First-principles data

r²SCAN predicts that cubic BaTiO3 [Pm-3m] has a cell volume V of 63.87 Å³, a number of formula units Z of 1 and a volume per atom of 12.77 Å³.

GGA-PBEsol predicts that CaSiN2 (calcium silicon nitride) [P4/nmm] has a cell volume V (Z = 2) of 91.54 Å³.

GGA-PBEsol predicts that YNi2P2 [I4/mmm] has a cell volume V of 136.7 Å³, a number of atoms in the cell of 10 and a volume per atom of 13.67 Å³.

PET-OMAD-S (machine-learned potential) gives LiCsBr2 [P4/mmm] a cell volume V of 352.4 Å³ and a number of atoms in the cell of 12.

r2SCAN+U gives Mn5O8 [P4_332] a cell volume V (52 atoms) of 578.2 Å³ and a volume per atom of 11.12 Å³.

r²SCAN gives Mg2Ru5GaB2 [Pmc21] a cell volume V (20 atoms) of 256.0 Å³.

r²SCAN predicts that SrTaSO7 [Cm] has a cell volume V (Z = 8) of 1024 Å³ and a volume per atom of 12.80 Å³.

r²SCAN gives ScPt2Ge [Cmcm] a cell volume V (Z = 4) of 266.2 Å³.